Within r2SCAN+rVV10, NaOsAlH6 (space group P312) is found to have a unit-cell volume of 88.02 Å³ and a number of atoms in the cell of 9.
MgScNiCu (space group F-43m) was studied in r²SCAN, where its unit-cell volume (16 atoms) equals 245.0 Å³.
Sm3Cu3Sb4 (space group I-43d) was studied in r2SCAN+rVV10, where its conventional cell volume (Z = 4) equals 888.8 Å³.
CH3PbNO (space group Pnma) was studied in rVV10, where its unit cell volume (28 atoms) equals 388.4 Å³.
La2CoPtGe4 (space group Amm2) was studied in SevenNet-0 (machine-learned potential), where its unit cell volume (Z = 2) equals 327.9 Å³.
Within PBEsol, alpha-LiGaO2 (space group R-3m) is found to have a conventional cell volume (hexagonal axes) of 105.9 Å³ and a number of atoms in the cell of 12.
Within PET-OMAD-S (machine-learned potential), Ti3ZrSi4 (space group Pmmm) is found to have a volume of the conventional unit cell of 119.9 Å³ and a number of atoms in the cell of 8.
delafossite AgInO2 (space group R-3m) was studied in r²SCAN, where its unit cell volume (hexagonal axes, 12 atoms) equals 177.7 Å³.
NbRhIr4 (space group Cmmm) was studied in r²SCAN, where its cell volume equals 175.0 Å³, its number of atoms in the cell equals 12 and its volume per atom equals 14.58 Å³.
Within PBEsol, Co2ZnAs (space group Fm-3m) is found to have a unit-cell volume (Z = 4) of 186.1 Å³.
Within r²SCAN, Cu3Al2 (space group R-3m) is found to have a unit cell volume (hexagonal axes, 15 atoms) of 188.8 Å³ and a volume per atom of 12.59 Å³.
alpha-Al2O3 (space group R-3c) was studied in r2SCAN+U, where its unit cell volume (hexagonal axes) equals 255.0 Å³ and its number of formula units Z equals 6.
Ga4Al3P4As3 (space group Imm2) was studied in r2SCAN+SOC, where its cell volume V (28 atoms) equals 599.2 Å³.
Ba2CoGe (space group Cm) was studied in HSEsol (remark: doubtful), where its cell volume equals 306.0 Å³ and its number of atoms in the cell equals 8.
Within PBE, Y2Pd2Pb (space group P4/mbm) is found to have a unit cell volume of 228.7 Å³ and a number of formula units Z of 2.
Within r2SCAN+rVV10, (SF3)(BF4) (space group Pnma) is found to have a volume of the conventional unit cell (Z = 4) of 443.2 Å³ and a volume per atom of 12.31 Å³.
Within MACE-MPA-0 (machine-learned potential), MgSn2CdO4 (space group Pm) is found to have a volume of the unit cell of 135.9 Å³ and a number of atoms in the cell of 8.
Within r2SCAN+D3(BJ), Cd (space group R-3m) is found to have a volume of the unit cell (hexagonal axes, 3 atoms) of 64.43 Å³.
Hf3Nb6Se (space group Cmcm) was studied in r2SCAN+rVV10, where its unit cell volume (Z = 4) equals 752.0 Å³ and its volume per atom equals 18.80 Å³.
Within HSEsol, Rb8WMo8Sb6TeO48 (space group P1) is found to have a cell volume (Z = 1) of 1086 Å³.
ZrCo2Si2 (space group I4/mmm) was studied in revTPSS, where its conventional cell volume equals 131.3 Å³, its number of atoms in the cell equals 10 and its volume per atom equals 13.13 Å³.
Na3Tm3ZrS8 (space group R-3m) was studied in r²SCAN, where its volume of the conventional unit cell (hexagonal axes) equals 1035 Å³, its number of atoms in the cell equals 45 and its volume per atom equals 23.00 Å³.
AgSn (space group P-6m2) was studied in PET-OMat-S (machine-learned potential), where its volume of the conventional unit cell equals 46.20 Å³ and its number of atoms in the cell equals 2.
Within PBEsol, Ti3Mo3C4 (space group P3m1) is found to have a cell volume V of 119.7 Å³ and a number of atoms in the cell of 10.
CsYZnSe3 (space group Cmcm) was studied in rVV10, where its unit-cell volume equals 732.0 Å³ and its number of formula units Z equals 4.
Within WC, LiNi2Si (space group Fm-3m) is found to have a unit cell volume (Z = 4) of 165.4 Å³.
W4Mo (space group R-3m) was studied in EAM (force field), where its unit cell volume (hexagonal axes, 15 atoms) equals 238.3 Å³ and its volume per atom equals 15.88 Å³.
PdNi2Ga (space group P4/mmm) was studied in PET-OMat-S (machine-learned potential), where its unit cell volume (4 atoms) equals 50.79 Å³.
LaRhGa (space group C2/m) was studied in r2SCAN+rVV10, where its unit cell volume (12 atoms) equals 253.5 Å³.
Within r²SCAN, Ba2TlNbO6 (space group R-3) is found to have a unit cell volume (hexagonal axes) of 448.8 Å³ and a number of atoms in the cell of 30.
Within HSE06, K2RhInH6 (space group R-3m) is found to have a volume of the unit cell (hexagonal axes) of 951.6 Å³ and a number of formula units Z of 6.
Within r²SCAN, TaCoNiAl (space group P4mm) is found to have a cell volume V of 50.76 Å³ and a number of atoms in the cell of 4.